| compound | symmetry | functional | zz component of the Cr electric-field-gradient tensor in its principal axis system [×10²¹ V/m²] | EFG asymmetry parameter η at the Cr site | abs(CQ) for Cr [MHz] | position of the highest-frequency peak in the chromium NQR spectrum [MHz] |
|---|---|---|---|---|---|---|
| Mg2CrTa2O8 | P-1 | r²SCAN+U | -4.58 | 0.25 | 16.6 | 8.39 |